Computed values

Compound; Case; Functional; Highest power factor over relaxation time (300 K) [×10¹⁰ W/(m K² s)]; Highest power factor over relaxation time (600 K) [×10¹⁰ W/(m K² s)]; Highest power factor over relaxation time (900 K) [×10¹⁰ W/(m K² s)]
alpha-tin(II) sulfide; hole transport; HSE06+SOC; 9.3; 22; 38